## tetragonal WMgSr₂O₆, N incorporated on the O sublattice, Wyckoff 4e, fractional coordinates (0, 0, 0.26), defect formation energy minimized over allowed chemical potentials
r²SCAN with HSE06 band edges results
remark: further charges may be stable
energy of defect formation with the Fermi level at the gap centre: 1.64 eV